DFT results

compound, symmetry, theory, volume of the unit cell [Å³], number of atoms in the cell
tetragonal Cu2Sb (dicopper antimonide), P4/nmm, MACE-MPA-0 (machine-learned potential), 98.96, 6
sulvanite copper niobium selenide, P-43m, AM05, 177.9, 8